ordered Hf<sub>0.5</sub>Ti<sub>0.5</sub>AsTe (Imm2) by r²SCAN -> Hf 5d projected DOS at the Fermi level (states/eV per Hf atom) 0.12, Ti 3d projected DOS at the Fermi level (states/eV per Ti atom) 0.21, As 4s projected DOS at the Fermi level (states/eV per As atom) 0.004, As 4p projected DOS at the Fermi level (states/eV per As atom) 0.069, Te 5s projected DOS at the Fermi level (states/eV per Te atom) 0.001, Te 5p projected DOS at the Fermi level (states/eV per Te atom) 0.11
Sr<sub>8</sub>PdIn<sub>2</sub> (C2/m) by r²SCAN -> Sr 4d projected DOS at the Fermi level (states/eV per Sr atom) 0.60, Pd 4d projected DOS at the Fermi level (states/eV per Pd atom) 0.084, In 5s projected DOS at the Fermi level (states/eV per In atom) 0.017, In 5p projected DOS at the Fermi level (states/eV per In atom) 0.62